First-principles data

[r²SCAN] La2NiPt3Sn4 in P-4m2: electric field gradient Vzz at La = 4.38 ×10²¹ V/m², asymmetry parameter of the electric field gradient at La = 0.26, magnitude of CQ(La) = 21.8 MHz, La NQR frequency ν_NQR (highest line) = 4.64 MHz
[r²SCAN] Zr3Cu2Al4 in C2/m: electric field gradient Vzz at Cu = 1.02 ×10²¹ V/m², asymmetry parameter of the electric field gradient at Cu = 0.19, magnitude of CQ(Cu) = 5.44 MHz, Cu NQR frequency ν_NQR (highest line) = 2.74 MHz
[r2SCAN+rVV10] 3R-molybdenum sulfide selenide in R3m: electric field gradient Vzz at Mo = -7.13 ×10²¹ V/m², asymmetry parameter of the electric field gradient at Mo = 0.00, magnitude of CQ(Mo) = 3.79 MHz, Mo NQR frequency ν_NQR (highest line) = 1.14 MHz, electric field gradient Vzz at Se = -11.2 ×10²¹ V/m², asymmetry parameter of the electric field gradient at Se = 0.00
[r2SCAN+rVV10] Cr4MnTe8 in R-3m: electric field gradient Vzz at Mn = 0.51 ×10²¹ V/m², asymmetry parameter of the electric field gradient at Mn = 0.00, magnitude of CQ(Mn) = 4.11 MHz, Mn NQR frequency ν_NQR (highest line) = 1.23 MHz